At the optB88-vdW level, α-tungsten monocarbide shows a unit cell volume of 21.00 Å³ and a number of formula units Z of 1.

At the rev-vdW-DF2 level, galena (lead sulphide) shows a cell volume (Z = 4) of 212.1 Å³.

At the SevenNet-l3i5 (machine-learned potential) level, Ta3V5Mo4Os4 (P-43m) shows a volume of the conventional unit cell of 240.0 Å³ and a number of formula units Z of 1.

According to SevenNet-0 (machine-learned potential), BaNi2Ti2O7 (I4/mmm) (remark: not the ground state) has a conventional cell volume (24 atoms) of 276.6 Å³.

At the r²SCAN level, PdAuIn2 (P-3m1) shows a cell volume V of 85.12 Å³ and a number of formula units Z of 1.

According to PBEsol, ordered In0.75Ga0.25As (Amm2) has a unit cell volume (16 atoms) of 452.4 Å³ and a volume per atom of 28.28 Å³.

According to r²SCAN+rVV10, Mo5P3 (P6_3/m) has a conventional cell volume of 461.1 Å³, a number of formula units Z of 4 and a volume per atom of 14.41 Å³.

At the r²SCAN level, TiRu2Ge (P4/mmm) shows a cell volume (Z = 1) of 55.39 Å³.

At the r²SCAN level, ScZr2Al (I-4m2) shows a unit cell volume (8 atoms) of 168.9 Å³.

At the r²SCAN level, Mo2Se3S (R3m) shows a cell volume (hexagonal axes) of 759.2 Å³ and a number of formula units Z of 6.

At the r²SCAN+rVV10 level, CsBiIn2Br6 (R3) shows a conventional cell volume (hexagonal axes) of 1194 Å³ and a number of formula units Z of 3.

According to r²SCAN, MgCuAgI4 (Ama2) has a unit-cell volume of 987.1 Å³, a number of atoms in the cell of 28 and a volume per atom of 35.26 Å³.

At the r²SCAN level, Zr2VSi (P-42_1m) shows a cell volume V of 581.4 Å³, a number of formula units Z of 8 and a volume per atom of 18.17 Å³.

According to LDA, FeMn4 (I4/m) (remark: not the ground state; doubtful) has a volume of the conventional unit cell of 99.92 Å³ and a number of formula units Z of 2.

At the MACE-MPA-0 (machine-learned potential) level, Ti5Co11 (P4mm) shows a unit-cell volume (Z = 1) of 193.2 Å³ and a volume per atom of 12.08 Å³.

At the r²SCAN level, LaPaSe2 (R-3m) shows a conventional cell volume (hexagonal axes) of 315.5 Å³ and a number of formula units Z of 3.